Simulation summary

- CrO5Ti2 (P-1, triclinic): PBEsol+DMFT at 600 K, paramagnetic largest equal-time local moment ⟨m_z²⟩^(1/2) from dynamical mean-field theory (DMFT) 3.05 Bohr magnetons, largest long-time local moment (z component, paramagnetic DMFT) 2.91 Bohr magnetons, E_g (DMFT, paramagnetic) 1.15 eV